DFT results

r2SCAN+rVV10 gives the stannite Ag2ZnSnS4(001)/TiO2(112) (I41/amd) interface a work of separation (WoS) of 0.417 J m-2, a shortest nearest-neighbour distance across the interface of 2.34 Å and an interface dipole potential of -0.291 eV.

r2SCAN+rVV10 predicts that the cubic InAs(110)/cubic CsPbCl3(100) interface has a work of separation (WoS) of 0.42 J m-2, a shortest nearest-neighbour distance across the interface of 2.55 Å and an interface dipole potential of 0.80 eV.

r2SCAN+rVV10 gives the cubic FeCo(110)/bcc Nb(110) interface a work of separation (WoS) of 4.80 J m-2, a shortest nearest-neighbour distance across the interface of 2.61 Å and a work function of FeCo minus that of Nb of 0.26 eV.

r2SCAN+rVV10 predicts that the tetragonal CuGaSe2(110)/orthorhombic CaTiO3(001) interface has a work of separation (WoS) of 0.965 J m-2, a shortest nearest-neighbour distance across the interface of 1.90 Å and an interface dipole potential of 1.31 eV.